compound, space group, system, measured, functional, remark, result
VNbMo₂O₁₀, P4mm, -, -, PBE, -, largest atomic spin magnetic moment 0.378 Bohr magnetons
KVOBr2, P4/mmm, -, -, r²SCAN+rVV10, -, density of states at the Fermi level 0.322 per eV per atom
ordered Sc₀.₂₅Ga₀.₇₅N, Cm, -, -, PBEsol, -, elastic-constant Debye temperature TD 542.5 K
PtCu3, Pm-3m, +2.4% uniaxial strain along [001], -, MEAM (force field), -, lowest optical phonon frequency at Γ (imaginary shown as negative) 100.8 1/cm
rh-diindium trioxide, -, (0001) in-plane biaxial strain of +1%, -, PBE, doubtful, static εr 14.3
Li₆HgBi, R3̄m, -, -, r²SCAN+rVV10, -, "solar absorptance of a flat surface 44 %; LSPR quality factor −ε′/ε″ (λ = 555 nm) 0.00; R(555 nm) 23 %; visible light transmission (VLT) at 10 nm film thickness 59 %; difference in reflectivity between polarization directions at a wavelength of 555 nm 9 points; ωp,mid/ωp,max (principal values) 0.99"
alpha-Ta2C, P-3m1, +1% uniaxial strain along [0001], unstrained Ta2C (P-3m1): resistivity 49 μΩ cm (293 K), PBEsol, -, bulk resistivity at room temperature 15.3 μΩ-cm
B2 YAu, Pm-3m, -, -, optB88-vdW, -, average DOS within approximately ±0.2 eV of the Fermi level 0.593 states/eV per atom; ⟨vF⟩ 6.121 10⁵ m/s
Zr₆PbBi, Pm3̄, -, -, r2SCAN, the magnetic order is undecided, net magnetization 0.24 μ_B/atom
KCoF3, P4/mmm, -3% uniaxial strain along [100], -, AM05, -, theoretical Eg 0.00 eV
ordered Si₀.₅Ge₀.₂₅Sn₀.₂₅, P3m1, "neutral Si vacancy (V(Si)) (next to 1 Ge and 3 Sn), 36-atom cell, chemical potentials of the pure elements", -, PET-OMat-S (machine-learned potential), -, energy of formation 1.35 eV
c-elemental silicon, -, at 4 GPa, "Si (Fd-3m) at ambient pressure: transverse speed of sound 5.84 km/s (approximate, anisotropic), Debye temperature 640 K (bulk value); Si (diamond structure, Fd-3m) at ambient pressure: longitudinal speed of sound 8433 m/s, or 8.433 km/s", PET-OMAD-S (machine-learned potential), -, polycrystalline longitudinal sound velocity 8.441 km/s; vt (polycrystal) 4.595 km/s; elastic-constant Debye temperature TD 569.6 K
MgZrH₄, P4/mmm, -, -, r2SCAN, -, net magnetization 0.00 μ_B/atom
CsCl-type ruthenium monosilicide, Pm3̄m, uniaxial strain ε = +0.75% along [110], -, PBEsol, -, lowest optical phonon frequency at Γ (imaginary shown as negative) 218.7 1/cm
Li3CuS2, Ibam, -, -, HSE06, -, theoretical Eg 3.11 eV
PdSnI6, R3, -, -, r²SCAN+rVV10, -, net magnetization 0.00 μ_B/atom